At the MACE-MPA-0 (machine-learned potential) level, Sn5SiO12 (Cm) (remark: doubtful: the cell and its end members may not have kept one structure) shows a mixing enthalpy with respect to Ibam SiO2 and Ibam SnO2 of 48.27 meV/atom.